With r2SCAN+D3(BJ), we obtain for orthorhombic AtCl3 [Cmc21, No. 36] a lowest zone-centre optic mode frequency (negative when imaginary) of 30.31 cm^-1.